Simulation summary

Task: estimate the SOGGA11 result for Ag7Ni2 (#139) (I4/mmm symmetry prior to optimization).
Answer: E_form 0.10 eV/atom

Q: What does r2SCAN give for Y2TaRu5B2 (#127)?
A: The E_form is -0.54 eV/atom.

Q: What does SevenNet-0 (machine-learned potential) give for NiPtSn8 (#21)?
A: The E_form is -0.23 eV/atom.

Task: estimate the PBEsol result for CdHgZn6S8 (#156).
Answer: E_form -0.70 eV/atom

Task: estimate the r2SCAN+rVV10 result for CsNaB2Br8 (#147).
Answer: E_form -1.04 eV/atom

Task: estimate the r2SCAN result for HfCoIn (#63).
Answer: E_form -0.26 eV/atom

Task: estimate the r2SCAN+U result for Cs12Cu5V6O24 (#2).
Answer: E_form -2.06 eV/atom

Q: What does r2SCAN give for Nb7As4 (C2/m)?
A: The E_form is -0.66 eV/atom.

Q: What does r2SCAN give for palladium(II) oxychloride (#141)?
A: The E_form is -0.61 eV/atom.

Q: What does PBEsol give for TiPd (#129)?
A: The E_form is -0.53 eV/atom.

Q: What does SOGGA11 give for CrFe5Pt (#160) (remark: doubtful: it includes the strain energy of another functional's geometry)?
A: The E_form is 0.12 eV/atom.

Task: estimate the PBEsol result for MgPbSn2Te4 (#74) (46% unlike-species pairs, Imma ordering).
Answer: E_form -0.42 eV/atom

Q: What does HSE06 give for MgNiO2 (#47)?
A: The E_form is -2.16 eV/atom.

Task: estimate the RPA@r2SCAN result for ScIn2N3 (#71).
Answer: E_form -0.59 eV/atom

Task: estimate the r2SCAN result for Mg4NiPt2 (#166).
Answer: E_form -0.59 eV/atom

Task: estimate the r2SCAN result for CsWAsO6 (#46).
Answer: E_form -1.98 eV/atom